Computed values

- Fe3Ni6Zn in P21/m, No. 11: r²SCAN mean atoms-in-molecules (AIM) charge on Fe 0.37 e, mean atoms-in-molecules (AIM) charge on Ni -0.23 e, mean atoms-in-molecules (AIM) charge on Zn 0.25 e
- MnPt8 in I4/mmm: r²SCAN net spin moment 0.62 Bohr magnetons per atom
- Zr4TiNi in P4/mcc, No. 124: r²SCAN electronic DOS at the Fermi energy 1.38 per eV per atom
- CuGaSeS in I212121: r²SCAN (remark: signs depend on the cell's orientation) purely electronic Pockels coefficient r41 -1.87 pm/V, purely electronic Pockels coefficient r52 -1.86 pm/V, purely electronic Pockels coefficient r63 -1.86 pm/V
- Bi3InS6 in P21/m: HSE06 with spin-orbit coupling ΔEg (smallest vertical gap minus band gap, HSE06 with SOC) 0.00 eV, SOC-induced band gap narrowing (HSE06) 0.41 eV
- CsCd4Fe5S12 in P1: r²SCAN modulus of rigidity 15 GPa, Young's modulus (Y) 40 GPa
- chalcopyrite CuAlTe2(110)/orthorhombic SrN6(011) interface: r2SCAN+rVV10 with HSE06 band edges valence band offset of CuAlTe2 with respect to SrN6 2.76 eV, conduction band offset of CuAlTe2 with respect to SrN6 -0.0441 eV
- SnGe6Se8 in R-3, No. 148: r2SCAN+rVV10 stiffness coefficient c15 0.3 GPa
- Tl3HoSc2Te6 in C2/m, No. 12: r2SCAN+rVV10 (remark: 4f levels left out) E above hull 4 meV/atom, density 7.07 g/cm³, formation energy E_f calculated with spin–orbit coupling (SOC) -1.089 eV per atom
- LaRhSi in P21/c, No. 14: r²SCAN interband contribution to ε2 at 3 eV 15, interband contribution to ε2 at 5 eV 8.8
- SrZrPt2 in P4/mmm, No. 123: LDA E_f -0.91 eV per atom
- LiBaPuS3 in Cmcm: r²SCAN m*_DOS (electrons) 11 m_e, effective conduction band density of states (300 K) 9.4e+20 cm⁻³, gap to the next-higher conduction band in the same spin channel 0.00 eV, hole effective mass mp* 1.5 m_e, hole DOS mass mdh 2.0 m_e, effective density of states for holes at T = 300 K 6.9e+19 cm⁻³